Simulation summary

With r2SCAN shifted to the HSE06 gap, we obtain for KSb4O6I (P6/mmm) a threshold energy for direct absorption of 1 per micrometer of 3.86 eV, a calculated optical absorption onset relative to Eg of 0.51 eV, a threshold energy for direct absorption of 10 per micrometer of 3.91 eV, a direct-transition absorption coefficient α(589 nm) of 0.00 per μm and an ideal PCE at 0.5 μm absorber thickness (direct transitions only) of 0.2 %.